Computed values

Crystal & Symmetry & Functional & Remark & Result \\
\hline
magnesium manganese oxide Mg$_3$MnO$_4$ & Pmmm & HISS & - & magnetic moment 0.00 μB per formula unit \\
intermetallic Sc$_3$Rh$_2$Hg$_3$ & P$\bar{6}$2m & r²SCAN & - & total spin moment 0.00 μB per formula unit \\
molybdenum gallium oxide MoGaO$_4$ & I4$_1$/a & r²SCAN & - & total spin moment 1.00 μB/formula unit \\
intermetallic IrRh$_2$Fe$_3$Pt$_2$ & Fmmm & MGGAC & another spin order may be lower & net moment 11.40 μB/formula unit \\
scandium hafnium silicide Sc$_3$Hf$_2$Si$_3$ & P6$_3$/mcm & r²SCAN & - & net magnetic moment 0.00 μB per formula unit \\
nickel nitride Ni$_4$N & Pm$\bar{3}$m & r²SCAN & - & magnetic moment per formula unit 1.95 μB \\
yttrium cobalt silicide YCoSi & Pnma & r2SCAN+rVV10 & - & total spin moment 0.00 μB/formula unit \\
vanadium chromium boride VCrB$_8$ & Pmmm & r²SCAN & - & total magnetic moment per formula unit 0.00 μB \\
intermetallic RhCo$_2$Sn & P4/mmm & HSEsol & another spin order may be lower & net magnetic moment 3.56 μB/formula unit \\
Zn3BeTe4 & I-42m & r2SCAN+rVV10 & - & magnetic moment 0.00 μB/formula unit \\
aragonite-type BaCO$_3$ & - & r²SCAN & - & magnetic moment 0.00 μB per formula unit \\
silver titanium chloride AgTiCl$_6$ & P$\bar{1}$ & r2SCAN+U+rVV10 & - & net magnetic moment 0.00 μB per formula unit \\
Ni3V2O8 & Cmce & PBE+D3 & D3 may have made this false; in its own antiferromagnetic order & net magnetisation per formula unit 0.00 Bohr magnetons \\
intermetallic LiPt & P$\bar{6}$m2 & r2SCAN+D4 & - & total spin moment 0.00 μB per formula unit \\
intermetallic LaCoPd$_4$ & P4/mmm & GGA-PBE & - & net magnetic moment 0.00 μB per formula unit \\
LaNb2Co9 & R-3m & r²SCAN & - & net magnetic moment 14.07 μB per formula unit \\